Calculated properties

Q: What does r2SCANh give for Li2MnC2O8 (P-1)?
A: The net magnetic moment is 0.00 μB/formula unit.

Task: estimate the r2SCAN+U result for NiMgSiO4 (Pnma).
Answer: net magnetic moment 0.00 μB/formula unit

Task: estimate the r2SCAN result for Al6MoWCo4 (I4/mmm) (remark: another spin order may be lower).
Answer: net magnetic moment 2.05 μB/formula unit

Q: What does LDA give for Ru5MnSi4 (P4/mmm) (remark: not the ground state)?
A: The net magnetic moment is 3.45 μB/formula unit.

Task: estimate the r2SCAN+U result for Cs2NiO3 (C2/c).
Answer: net magnetic moment 0.00 μB/formula unit

Task: estimate the PBE result for LaAlO3 (Imma).
Answer: net magnetic moment 0.00 μB/formula unit

Q: What does r2SCAN+U give for ilmenite-type TiCoO3?
A: The net magnetic moment is 0.00 μB/formula unit.

Task: estimate the HSE06+D3 result for Ag2Cs3F6 (C2/c) (remark: the magnetic order is undecided).
Answer: net magnetic moment 1.00 μB/formula unit

Q: What does TASK give for Au2Cr (Pnma)?
A: The net magnetic moment is 0.00 μB/formula unit.

Q: What does r2SCAN+rVV10 give for Zr3C2Bi2 (R-3m)?
A: The net magnetic moment is 0.00 μB/formula unit.

Q: What does PBEsol+SOC give for Bi2CdEu2 (Cmc2_1)?
A: The net magnetic moment is 13.90 μB/formula unit.

Q: What does r2SCANh give for Cs2BiCu3S4 (P21/m)?
A: The net magnetic moment is 0.00 μB/formula unit.

Task: estimate the r2SCAN result for V2LiF6 (P-31c).
Answer: net magnetic moment 5.00 μB/formula unit

Task: estimate the HSE06 result for CrS2 (P-3m1).
Answer: net magnetic moment 2.21 μB/formula unit

Task: estimate the HSE06+D3 result for Co2FeSi (Fm-3m).
Answer: net magnetic moment 6.0 μB/formula unit

Task: estimate the r2SCAN+rVV10 result for Rh9CrTa2 (P-3m1) (remark: another spin order may be lower).
Answer: net magnetic moment 1.94 μB/formula unit

Q: What does r2SCAN give for SiO2N (Cmc21)?
A: The net magnetic moment is 0.00 μB/formula unit.

Q: What does r2SCAN+U give for FeSeO3F (P2_1/c)?
A: The net magnetic moment is 0.00 μB/formula unit.

Q: What does r2SCAN0 give for beta-CaB4O7?
A: The net magnetic moment is 0.00 μB/formula unit.

Q: What does r2SCAN give for W2ErLiO8 (P2/c) (remark: 4f moments left out)?
A: The net magnetic moment is 0.00 μB/formula unit.

Task: estimate the r2SCAN result for AlLiSi2As4 (Pc).
Answer: net magnetic moment 0.00 μB/formula unit

Q: What does optB86b-vdW give for Sb2Te5 (R-3m)?
A: The net magnetic moment is 0.00 μB/formula unit.

Task: estimate the r2SCAN result for dolomite (CaMgC2O6).
Answer: net magnetic moment 0.00 μB/formula unit

Task: estimate the r2SCAN result for Cs3NbO6 (P-42m).
Answer: net magnetic moment 0.00 μB/formula unit

Task: estimate the r2SCAN result for BeLiB (Pnma).
Answer: net magnetic moment 0.00 μB/formula unit

Task: estimate the r2SCAN+rVV10 result for NaBa2OsO6 (Fm-3m).
Answer: net magnetic moment 1.0 μB/formula unit

Task: estimate the r2SCAN result for IrFe (P-6m2).
Answer: net magnetic moment 0.00 μB/formula unit

Q: What does HISS give for Cu2NiCo (P-6m2) (remark: doubtful: the cells may be in different spin or electronic states, so their differences needn't come from the stated change)?
A: The net magnetic moment is 2.35 μB/formula unit.

Task: estimate the r2SCAN+rVV10 result for HgCu2C4N4 (Pmmm).
Answer: net magnetic moment 0.00 μB/formula unit

Q: What does r2SCAN+rVV10 give for Al2Ca2Se5 (P-3m1)?
A: The net magnetic moment is 0.00 μB/formula unit.

Task: estimate the r2SCAN+rVV10 result for BeLi2I4 (I-4).
Answer: net magnetic moment 0.00 μB/formula unit

Task: estimate the PBE result for LiEu2IrO6 (P21/c).
Answer: net magnetic moment 10.03 μB/formula unit